We ran r2SCAN+rVV10 on the rubidium zirconium phosphide Rb7ZrP4 [Pmn21, no. 31] and found that its net magnetic moment is 1.00 μB per formula unit.

When MnSb2 (manganese diantimonide) [I4/mcm, no. 140] is calculated with HSE (remark: other calculations of this phase find no net moment), the net magnetic moment is 3.81 μB/formula unit.

When Sc2Te3 (scandium(III) telluride) [Fddd, no. 70] is calculated with r²SCAN, the magnetic moment is 0.00 μB per formula unit.

When BaAlGe [P-6m2] is calculated with r²SCAN, the net moment is 0.00 μB/formula unit.

We ran r²SCAN on CsRbSm2S4 [Pmma] (remark: 4f moments left out) and found that its magnetic moment is 0.00 μB per formula unit.

When InLiP2Se6 [C2, no. 5] is calculated with vdW-DF-cx, the net magnetic moment is 0.00 μB per formula unit.

We ran HSEsol on NbCo3 intermetallic [P63mc, no. 186] and found that its M_tot per f.u. is 6.2 μ_B.

When Pd5Hg3 intermetallic [Cmmm, no. 65] is calculated with r2SCAN+rVV10, the total spin moment is 0.00 μB per formula unit.

We ran HSE on Cu3AlS3 [R-3] and found that its magnetic moment is 0.00 μB/formula unit.

We ran r2SCAN+rVV10 on Cu2MnTe3 [P21/m] and found that its magnetic moment is 3.52 μB/formula unit.

When La4AsO2 [P3, no. 143] is calculated with r2SCAN+rVV10 (remark: the magnetic order is undecided), the total spin moment is 0.34 μB/formula unit.

We ran r²SCAN on the chromium aluminum boride Cr3AlB4 [Pmmm, no. 47] (remark: the magnetic order is undecided) and found that its magnetic moment is 0.00 μB/formula unit.

We ran r²SCAN on the zinc gallium oxide ZnGa2O2 [P63/mmc, no. 194] and found that its net moment is 0.00 μB/formula unit.

When BaSrHf2O6 [P4/mmm] is calculated with r²SCAN, the magnetic moment per formula unit is 0.00 μB.

We ran HSE on Sr2GeO4 [Fd-3m] and found that its total magnetic moment is 0.00 μB/formula unit.

When TeSe3 [P3121, no. 152] is calculated with r²SCAN, the total spin moment is 0.00 μB/formula unit.

When Ni2In3V3O14 [P31m] is calculated with PBE+U, the net magnetisation is 0.00 μB per formula unit.

We ran GGA-PBEsol on MnPt (platinum manganese) [Pmma, no. 51] (remark: not the ground state) and found that its net magnetic moment is 4.32 μB/formula unit.

When the manganese aluminum boride Mn4AlB4 [Immm, no. 71] is calculated with r²SCAN, the net moment per formula unit is 0.00 μB.

When delta-Ni2Al3 [P-3m1] is calculated with r²SCAN, the magnetic moment is 0.00 μB/formula unit.

When CaZrGe2O7 [C2] is calculated with r²SCAN, the M_tot per f.u. is 0.00 μ_B.

When the cesium manganese plutonium fluoride Cs2Mn3PuF12 [C2/m, no. 12] is calculated with r2SCAN+U, the magnetic moment is 19.00 μB per formula unit.

When the radium praseodymium tungsten oxide Ra9Pr4W11O48 [P-4, no. 81] is calculated with r²SCAN (remark: 4f moments left out), the magnetic moment is 0.00 μB/formula unit.

When the copper iron rhodium oxide CuFeRh4O8 [F-43m, no. 216] is calculated with r2SCAN+U, the total spin moment is 5.00 μB per formula unit.